Compound	Space group	Case	Method	Remark	Result	observed
B-tantalum(V) oxide	-	carbon in an interstitial position, in the growth that favours it most	r2SCAN with HSE06 band edges	-	formation energy in the +1 charge state with the Fermi level at the valence band maximum 2.08 eV; formation energy in the 0 charge state with the Fermi level at the valence band maximum 5.02 eV; formation energy in the -1 charge state with the Fermi level at the valence band maximum 8.81 eV; formation energy in the -2 charge state with the Fermi level at the valence band maximum 12.76 eV	-
KSr2Cr2F11	I4/mmm	-	r2SCAN+U	-	maximum spin moment within an atomic sphere 2.37 μB	-
C10H18O2	C2	-	r2SCAN+rVV10	-	energy spacing of the two uppermost valence bands 0.16 eV	-
Mg2ZnO3	Cmc21	-	r2SCAN shifted to the HSE06 gap	-	RI (long-wavelength limit) 1.72; high-frequency dielectric constant 2.96; index of refraction at 589 nm 1.75; double refraction at long wavelengths 0.011; 589 nm birefringence 0.013; Vd 35	-
Mg4IrPtAl2	P-6m2	-	DFT (r2SCAN)	metallic, and in good metals electrons carry most of the heat	K/G 1.96; vl 5.12 km s⁻¹; transverse elastic wave velocity vt 2.82 km s⁻¹; average elastic wave velocity vm 3.14 km s⁻¹; Debye temperature TD 360 K; amorphous limit of the lattice thermal conductivity 0.89 W/m-K	-
La5Zn3	P4/mmm	-	DFT (r2SCAN)	-	K0 37 GPa	-
BiSbTe3	P2/m	Cr on Bi's site, in the growth that favours it most	r2SCAN+rVV10 with HSE06 band edges	-	formation energy in the 0 charge state with the Fermi level at the valence band maximum 0.42 eV; formation energy in the -1 charge state with the Fermi level at the valence band maximum 0.94 eV	-
Pd8CuZn2	C2/m	-	DFT (r2SCAN)	-	density of states at the Fermi energy 0.73 per eV per atom	-
W3Ru3Pt2	Pmmm	-	DFT (r2SCAN)	-	shortest W–Ru distance 2.71 Å; shortest Ru–Pt distance 2.72 Å; shortest W–Pt distance 2.76 Å	-
AgOF	P-1	-	DFT (r2SCAN)	-	vibrational free energy at 50 K 38 meV/atom; vibrational free energy at 100 K 31 meV/atom; vibrational free energy at 200 K 7 meV/atom; vibrational free energy at 298 K -28 meV/atom; vibrational free energy at 600 K -176 meV/atom; vibrational free energy at 1000 K -431 meV/atom	-
K2CaZnP2	Ibam	-	hybrid DFT (HSE06)	-	calculated minimum vertical gap between the valence and conduction bands 2.33 eV; calculated Eg^SOC 1.97 eV	-
RbHgAlSe3	P21/c	-	hybrid DFT (HSE06)	-	calculated electronic band gap 3.0 eV	-
NbSeBr3	P2/c	-	r2SCAN + SOC	The undoped crystal's own electrons and holes change the coefficient by 10 μV/K or more up to 10¹⁹ per cm³ at 900 K, and the second set's often at heavier doping and lower temperature too. Those values hang on the gap, and on giving electrons and holes the same relaxation time. r2SCAN usually makes a gap too narrow. HSE06 gives these bands a gap of 1.68 eV	undoped Seebeck coefficient at 600 K -173 μV K⁻¹; undoped Seebeck coefficient at 900 K -152 μV K⁻¹	-
Y4PtSe3	Cmmm	-	hybrid DFT (HSE06)	-	calculated electronic band gap 0.0 eV	-
Hf3Mn2Co	Pmmm	-	DFT (r2SCAN)	-	⟨q_Bader⟩(Hf) 1.15 e; ⟨q_Bader⟩(Mn) -1.07 e; ⟨q_Bader⟩(Co) -1.31 e	-
RbAg2VO4	I-42m	-	DFT (r2SCAN)	-	electron DOS effective mass 1.1 m0; Nc at 300 K 2.7e+19 cm^-3; energy distance from the lowest conduction band to the next 0.78 eV; hole effective mass 1.3 m0; valence-band density-of-states effective mass 1.4 m0; effective density of states at the valence band edge at 300 K 4.1e+19 cm^-3	-
Mn6Ni16As7	Fm-3m	-	DFT (r2SCAN)	-	principal component of the electric field gradient at the manganese site 1.22 ×10²¹ V/m²; EFG asymmetry (Mn) 0.00; magnitude of e²qQ/h at the Mn site 9.71 MHz; highest-frequency Mn NQR line 2.91 MHz	-
Ba5Ag2Ga	I4/mcm	-	DFT (r2SCAN)	-	V/N 40 Å³/atom	-
Sb2OTe2	C2/m	-	r2SCAN+rVV10	-	average electron effective mass 0.28 m0	-
MgP2O6 (magnesium metaphosphate)	C2/c	no spin	DFT (r2SCAN)	-	mass density 2.98 g cm⁻³; cohesive energy (E_coh) 5.43 eV per atom	MgP2O6 (amorphous): density 2.43 g/cm³ (melt-quenched glass)
ilmenite-type zinc metagermanate	R-3	-	DFT (r2SCAN)	-	hole Fröhlich polaron binding energy 300 meV; electron Fröhlich polaron binding energy 90 meV	-
Co5Te6	R-3	-	PET-OMat-S (machine-learned potential)	-	heat of formation -0.1 eV per atom	-
Cu4SiP8	I41/a	-	DFT (r2SCAN)	without LO-TO splitting	maximum zone-center phonon frequency (no LO-TO splitting) 514 1/cm	-
PdB2O4	I-42d	erbium on the palladium site, site 4a at 0 0 0	r2SCAN with HSE06 band edges	further charges may be stable; 4f levels left out	(0/1+) defect level above the top of the valence band 2.19 eV; (0/1+) defect level below the bottom of the conduction band 0.74 eV	-
La6AuIn2	P-62m	-	DFT (r2SCAN)	-	net magnetic moment μ 0.1 μB per atom	-
NpNi2Pb2	I4/mmm	-	DFT (r2SCAN)	-	net magnetic moment μ 0.0 μB per atom	-
Fm-3m PbS(100) on Fm-3m K2PtCl6(100)	-	-	r2SCAN+rVV10	-	work of separation 0.20 J m-2; shortest film–substrate distance 3.29 Å; potential step due to the interface dipole 0.21 eV	-
CuZr	Pm-3m	+4.5% uniaxial strain along [111]	WC	-	V/N 17 Å³/atom	-
ScIn4GaN6	P3	neutral indium monovacancy (site 1 of 2), 36-atom cell, from the pure elements	hybrid DFT (HSE06)	-	E_f 6.5 eV	-
W2C(010) on a Bi(0001) substrate	-	-	r2SCAN+rVV10	-	work of separation 1.97 J m-2; shortest film–substrate distance 2.53 Å; contact potential difference Φ(film) − Φ(substrate) 0.826 eV	-
ZrS2	Cmc21	-	HSE06+D3(BJ)	-	calculated electronic band gap 1.5 eV	ZrS2 (phase not stated): band gap 1.7 eV (bulk)
Ag2GeSbS4	Pmn21	(010)-oriented surface, 12.0 Å film	hybrid DFT (HSE06)	-	DOS within ~0.2 eV of EF 0.118 states/eV per atom	-